First-principles data

[optB88-vdW] Zr4CuZnGa2 (R-3m) (remark: doubtful: it includes the strain energy of another functional's geometry): energy of formation = -0.35 eV/atom
[B3LYP] potassium tetraborate (P-1): energy of formation = -2.60 eV/atom; vs observed: K2B4O7 (phase not stated): formation enthalpy = -796.9 kcal/mol (polycrystal, 298 K, solution calorimetry)
[r²SCAN] MgMn22B6 (Fm-3m): energy of formation = -0.14 eV/atom
[PBEsol] La4Ru (I41/amd): energy of formation = -0.16 eV/atom
[PBEsol] TiTaAlC (P-6m2): energy of formation = -0.72 eV/atom
[r²SCAN] Li2Sr4Al2Ta2ON8 (P21/c): energy of formation = -1.52 eV/atom
[r²SCAN] Hf2C (P42/mnm): energy of formation = -0.70 eV/atom
[r²SCAN] W2MoAl4Ge2 (C2): energy of formation = -0.14 eV/atom